Within DFT (r2SCAN), BaReH9 (Cmcm) is found to have a me*[001] of 0.64 m₀, a me*[010] of 1.6 m₀ and an electron effective mass along a of 3.1 m₀.

Within r²SCAN+rVV10, Ra(H2PO2)2 (#68) is found to have a me*[010] of 0.58 m₀, a me*[001] of 0.61 m₀ and an electron effective mass along a of 0.79 m₀.

CaMn2(P2O7)2 (#1) was studied in r²SCAN+U, where its me*[010] equals 0.68 m₀ and its electron effective mass at 21° from [10−1] equals 22 m₀.

Within DFT (r2SCAN), Na2PdS8O26 (#14) is found to have a me*[010] of 26 m₀ and an electron effective mass at 23° from [101] of 37 m₀.